Simulation summary

Ba2 Sr1 Zn1 (No. 35)
functional: HISS+SOC
D(E) averaged from about 0.4 eV below to about 0.4 eV above E_F: 1.005 states/eV per atom

KNaS (Pnma), Se substituting for S, 1 in 8
functional: HSE06
energy of substitution: -0.06 eV

As2 B2 Ga1 Sb1 (No. 156)
functional: GGA-PBEsol
transverse acoustic velocity v_T in polycrystalline form: 3.519 km/s
Debye characteristic temperature from elastic data: 442.5 K

CdGeAsP (I212121), holes
functional: HSE06 + spin-orbit coupling
largest ratio of power factor to scattering time at 300 K with a thermopower of at least 100 μV/K in magnitude: 6.9 ×10¹⁰ W/(m K² s)
largest ratio of power factor to scattering time at 600 K with a thermopower of at least 100 μV/K in magnitude: 29 ×10¹⁰ W/(m K² s)

Na3POS3 (Cmc21)
functional: r²SCAN
remark: signs depend on the cell's orientation
electronic contribution to the Pockels coefficient r51: -1.03 pm/V
electronic contribution to the Pockels coefficient r42: -0.50 pm/V
electronic contribution to the Pockels coefficient r13: -0.86 pm/V
electronic contribution to the Pockels coefficient r23: -0.43 pm/V
electronic contribution to the Pockels coefficient r33: 0.34 pm/V

B5 Ge1 Si1 (No. 8)
functional: r²SCAN
volume: 10.8 Å3/atom

Nb2AlC MAX phase (P63/mmc)
functional: MACE-MPA-0 (machine-learned potential)
volume: 14.8 Å3/atom

Mg2ZnTe3 (Cc), Al on Zn's site, in the growth that favours it most
functional: r2SCAN+rVV10 with HSE06 band edges
E_form at the VBM (q = +1): -1.33 eV
E_form at the VBM (q = -1): 3.74 eV

CaIrSn (Pnma)
functional: r²SCAN
Bader partial charge averaged over Ca sites: 1.38 e
Bader partial charge averaged over Ir sites: -1.64 e
Bader partial charge averaged over Sn sites: 0.26 e

In2 Ru8 Sc5 Zr1 (No. 10)
functional: optB86b-vdW
D(E) averaged from about 0.4 eV below to about 0.4 eV above E_F: 0.830 states/eV per atom

wurtzite GaN (No. 186), magnesium hopping between interstitial positions, q = +2
functional: r²SCAN
ΔE_m for 3D migration: 2.07 eV

Cr1 F8 Li5 (No. 65)
functional: r2SCAN+U shifted to the HSE06 gap
RI at 589 nm (along a): 1.43
refractive index at 589 nm for light polarized along b: 1.43
index of refraction along c at a wavelength of 589 nm: 1.45

Cr1 Hg2 O6 Pa1 (No. 148)
functional: r2SCAN+U
electron effective mass in the ab plane: 0.56 m₀
electron m* (∥ c): 0.89 m₀

Sc3WC3 (Cmcm)
functional: r²SCAN
Drude plasma energy ħΩ_p: 2.63 eV
square root of the mean-square Fermi velocity: 2.63 ×10⁵ m/s
bulk resistivity × electron mean free path: 21.4 ×10⁻¹⁶ Ω m²
ħω_p,min: 1.73 eV
largest principal plasma frequency: 3.81 eV
best-axis ρλ: 11.5 ×10⁻¹⁶ Ω m²

Al1 Bi1 O6 Te1 (No. 163)
functional: HSE06
calculated energy band gap: 3.76 eV

B4 Eu2 Rh5 (No. 69)
functional: r²SCAN
bulk elastic modulus: 176 GPa

Ge5 Ru3 Sm2 (No. 72)
functional: r²SCAN
unscreened Drude plasma frequency ħω_p: 1.54 eV
smallest principal value of unscreened ħω_p: 0.92 eV
lowest plasmon excitation energy: 17.74 eV
total solar absorptance of an opaque surface: 52 %
visible light transmittance of a 10 nm film: 26 %
spectral width of the hyperbolic regime: 0.00 eV

ordered AgGa0.5Al0.5S2 (No. 82)
functional: r²SCAN
specific heat capacity at constant volume c_V (T = 298 K): 0.404 J g⁻¹ K⁻¹

Al1 F6 In1 Mg1 (No. 149), holes
functional: HSE06 + spin-orbit coupling
maximum S²σ/τ at 300 K: 9.9 ×10¹⁰ W/(m K² s)
maximum S²σ/τ at 600 K: 22 ×10¹⁰ W/(m K² s)
maximum S²σ/τ at 900 K: 27 ×10¹⁰ W/(m K² s)

O6 Se1 Sr3 (No. 9)
functional: r²SCAN
Bader partial charge averaged over Sr sites: 1.61 e
Bader partial charge averaged over Se sites: 2.87 e
Bader partial charge averaged over O sites: -1.28 e

Li1 N2 P1 (No. 122)
functional: r2SCAN+rVV10
density ρ: 2.97 g/cm^3
signed distance to the hull of all other phases (positive above): -216 meV per atom
atomization energy per atom: 4.70 eV/atom

Bi3SbTe6 (R-3m)
functional: r2SCAN+rVV10
average linear thermal expansion coefficient at 300 K: 14.0 10⁻⁶/K
average linear thermal expansion coefficient between 300 and 1000 K: 14.2 10⁻⁶/K
average Gruneisen parameter at 300 K: 0.97
rate of pressure rise with temperature at constant volume at 300 K: 1.1 MPa/K
relative volume increase due to zero-point motion: 0.24 % of volume
average atomic volume at 300 K: 34.96 Å3/atom

Ba1 O8 P2 Si1 (No. 12), at 1.5 GPa
functional: r2SCAN+D4
lowest zone-center optical phonon frequency (negative if imaginary): 92.81 1/cm
average high-frequency dielectric constant: 2.760
long-wavelength refractive index n_∞ averaged over polarisation directions: 1.661

ordered Ga0.5Al0.5P (No. 115), vacant phosphorus site, in the growth that favours it most
functional: r2SCAN with HSE06 band edges
remark: further charges may be stable
formation energy (E_F = E_g/2): 2.84 eV